First-principles data

MnPdAu in P1, No. 1; r²SCAN; conventional cell volume: 95.52 Å³; number of atoms in the cell: 6
HfSiO4 in I41/amd; r²SCAN; conventional cell volume: 258.7 Å³; number of formula units Z: 4
Ga2AlP2As in P3m1, No. 156; MACE-MPA-0 (machine-learned potential); conventional cell volume (6 atoms): 130.2 Å³
Au2Ni3In2 in Cm, No. 8; LDA; conventional cell volume: 218.0 Å³; number of formula units Z: 2
MgSe2 in P-3m1; LDA; conventional cell volume (3 atoms): 63.67 Å³
Ba2S3 in I4_1md, No. 109; r²SCAN; conventional cell volume: 583.4 Å³; number of atoms in the cell: 20; volume per atom: 29.17 Å³
La3Au8Sn3 in Immm, No. 71; r²SCAN; conventional cell volume (Z = 2): 647.9 Å³
Al2Sc2Zr in I4/mmm; HSE06; conventional cell volume: 207.3 Å³; number of formula units Z: 2
Be2F3I in Cm, No. 8; HSE06+D3; conventional cell volume: 241.8 Å³; number of formula units Z: 2
Ga20Nb4SiO40 in C2/m, No. 12; r²SCAN; conventional cell volume: 1462 Å³; number of atoms in the cell: 130; volume per atom: 11.25 Å³
Mo3Nb in Cmcm, No. 63; r²SCAN; conventional cell volume (Z = 4): 258.1 Å³
LaRh2Ga in Pmmn; r²SCAN; conventional cell volume: 155.4 Å³; number of atoms in the cell: 8